Computed values

With r²SCAN, we obtain for orthorhombic GdAuGa (space group Pnma, orthorhombic) a crystallographic density Dx of 11.17 g/cm^3, a cohesion energy of 4.28 eV/atom and a N(EF) of 0.47 per eV per atom.